crystal	space group	system	functional	result
Ti3Pt7	C2/m, No. 12	interstitial O	r2SCAN	binding energy of one added O atom 1.51 eV; volume that one added O atom takes up 9.4 Å³; change of the cell's net moment with one O atom added 0.00 μB
V3Ni4P4	Pm	-	r2SCAN	formation energy -0.77 eV per atom
La5Mg4Sn	P4/mmm, No. 123	-	r2SCAN	field gradient Vzz (Sn) -4.33 ×10²¹ V/m²; field gradient's asymmetry (Sn) 0.00
Pd5ZnSi	P4/mmm, No. 123	-	r2SCAN	volume 14.9 Å³ per atom